Simulation summary

crystal & symmetry & case & functional & remark & result \\
\hline
BaLa$_{2}$NiO$_{5}$ & Immm, no. 71 & - & r²SCAN+U & - & nearest neighbours (Ni–O) 1.94 Å; nearest neighbours (La–O) 2.40 Å; nearest neighbours (Ba–O) 3.00 Å \\
Mo$_{2}$CGe & R3m, no. 160 & - & GGA-PBEsol & - & density of states within about 0.2 eV of the Fermi level 0.570 states/eV per atom; mean Fermi velocity 4.583 10⁵ m/s; shear modulus (Hill average) 81.60 GPa; Young's modulus (Hill average) 218.3 GPa; elastic constant C11 322.5 GPa; elastic constant C12 156.9 GPa \\
PbCuF6 & P-1 & - & r²SCAN+U & - & net moment 0.00 μB/atom \\
SrPdSi3 & I4mm & - & r²SCAN & - & superconducting temperature at other mu star (0.10) 4.0 K; superconducting temperature at other mu star (0.16) 1.5 K \\
Rb$_{3}$LaBi$_{2}$S$_{6}$ & C2/m, no. 12 & - & r²SCAN+rVV10 & - & quadrupole coupling size (Bi) 10.6 MHz; highest NQR line (Bi) 1.76 MHz \\
FeIr$_{3}$ & Pm$\bar{3}$m, no. 221 & for T = 300 K & r²SCAN & - & median free path (heat carriers) 17 nm; median speed (heat carriers) 2.3 km/s; median lifetime (heat carriers) 8.6 ps \\
MgMnO(PO$_{4}$) & Cc, no. 9 & - & r²SCAN+U & - & rms displacement along one axis at 0 K (Mg) 0.056 Å; rms displacement along one axis at 0 K (Mn) 0.038 Å; rms displacement along one axis at 0 K (P) 0.040 Å; rms displacement along one axis at 0 K (O) 0.057 Å \\
A15 Mo$_{3}$Sn & - & - & GGA-PBEsol & - & bulk modulus 236 GPa \\
ordered Mg$_{2.75}$Zn$_{2.25}$Cu & Cmmm, no. 65 & - & r²SCAN & - & states at the Fermi level per eV per atom of its element (Cu 3d) 0.047; states at the Fermi level per eV per atom of its element (Zn 3d) 0.005 \\
K2Se2O7 & C2/c & holes & r²SCAN + spin-orbit coupling & The holes are so heavy that they may hop rather than move in bands, which the calculation assumes & Seebeck coefficient at 600 K (doping 1e+18 per cm³) 840 μV/K; Seebeck coefficient at 600 K (doping 1e+19 per cm³) 641 μV/K; Seebeck coefficient at 600 K (doping 1e+20 per cm³) 443 μV/K; Seebeck coefficient at 600 K (doping 1e+21 per cm³) 245 μV/K \\
Na$_{2}$TbWO$_{4}$(PO$_{4}$) & Ibca, no. 73 & - & r²SCAN & - & field gradient Vzz (Na) -1.61 ×10²¹ V/m²; field gradient's asymmetry (Na) 0.45; quadrupole coupling size (Na) 4.06 MHz; highest NQR line (Na) 2.10 MHz; field gradient Vzz (W) -12.2 ×10²¹ V/m²; field gradient's asymmetry (W) 0.60 \\
orthorhombic ScAlN$_{2}$(100) [wurtzite (11-20)] deposited on monoclinic HfS$_{3}$(001) & - & - & r²SCAN+rVV10 with HSE06 band edges & - & valence offset (film less substrate) 1.33 eV; conduction offset (film less substrate) 3.60 eV \\
Ra2SrSe3 & P-3m1 & - & r²SCAN+rVV10 & - & field gradient Vzz (Ra) -5.71 ×10²¹ V/m²; field gradient's asymmetry (Ra) 0.00; field gradient Vzz (Sr) 1.71 ×10²¹ V/m²; field gradient's asymmetry (Sr) 0.00; quadrupole coupling size (Sr) 12.6 MHz; highest NQR line (Sr) 2.11 MHz \\
ordered Cd$_{0.5}$Zn$_{0.5}$Te & I$\bar{4}$2d, no. 122 & - & HSE06 + spin-orbit coupling & - & undoped Seebeck coefficient (a, 900 K) -560 μV/K; undoped Seebeck coefficient (c, 900 K) -553 μV/K \\
Fe$_{4}$CoPd & P3m1, no. 156 & - & r²SCAN & - & energy of formation -0.05 eV/atom \\
YbB2 & P6/mmm & (10-10) surface, ending in half a plane of Yb over B & r²SCAN & - & work function 2.76 eV \\
Ac3MoN5 & I4/mcm & - & r²SCAN & - & energy of formation -1.33 eV/atom \\
CeNiV2O8 & P-3m1 & - & r²SCAN+U shifted to the HSE06 gap & - & refractive index at long wavelengths 2.11; electronic permittivity 4.46; refractive index at 589 nm 2.20; birefringence at long wavelengths 0.145; birefringence at 589 nm 0.145; Abbe number 16 \\
MgHg$_{2}$S$_{3}$ & Cmc2$_{1}$, no. 36 & mercury on the magnesium site, at the chemical potential limit most favorable to the defect & r²SCAN+rVV10 with HSE06 band edges & - & formation energy with Fermi level at valence band top (charge +3) 0.52 eV; formation energy with Fermi level at valence band top (charge +2) 0.52 eV; formation energy with Fermi level at valence band top (charge 0) 0.06 eV \\
Ir$_{2}$CdGa & Fm$\bar{3}$m, no. 225 & - & r²SCAN & - & bulk modulus 216 GPa \\
MgHfPt$_{2}$Sb$_{2}$ & I$\bar{4}$2d, no. 122 & - & r²SCAN+rVV10 & - & volume 21.0 Å³/atom \\
Cs$_{2}$LiY(BH$_{4}$)$_{6}$ & Fm$\bar{3}$, no. 202 & electrons in the conduction band & r²SCAN + spin-orbit coupling & - & highest power factor over relaxation time (300 K) 25 ×10¹⁰ W/(m K² s); highest power factor over relaxation time (600 K) 40 ×10¹⁰ W/(m K² s); highest power factor over relaxation time (900 K) 45 ×10¹⁰ W/(m K² s) \\
Co4Ir3 & I4/mmm & - & r²SCAN & - & theoretical band gap 0.00 eV \\
U2Co3Al9 & Cmcm & - & r²SCAN & - & mean Bader charge (U) 0.93 e; mean Bader charge (Co) -3.13 e; mean Bader charge (Al) 0.84 e \\